Computed values

r2SCAN gives LiO2Pr (P21/c, #14) a vibrational entropy (50 K) of 4.8 J/(mol K), a vibrational entropy (100 K) of 18.8 J/(mol K), a vibrational entropy (200 K) of 52.0 J/(mol K), a vibrational entropy (298 K) of 81.2 J/(mol K), a vibrational entropy (600 K) of 143.2 J/(mol K) and a vibrational entropy (1000 K) of 192.0 J/(mol K).